r2SCAN+rVV10 with HSE06 band edges run on Re6Se7I4 [R3c, No. 161] (remark: only lower bounds) finished: p-type doping limit above the VBM = 0.19 eV, n-type doping limit below the CBM = 1.28 eV
r2SCAN with HSE06 band edges run on scheelite-type HfGeO4 finished: p-type doping limit above the VBM = 1.14 eV, n-type doping limit below the CBM = 1.31 eV
r2SCAN with HSE06 band edges run on ordered MgSe0.5S0.5 [R-3m, No. 166] finished: p-type doping limit above the VBM = -0.11 eV, n-type doping limit below the CBM = -0.05 eV
r2SCAN with HSE06 band edges run on HfTiO4 [P2/c] (remark: only lower bounds) finished: p-type doping limit above the VBM = 1.36 eV, n-type doping limit below the CBM = 0.11 eV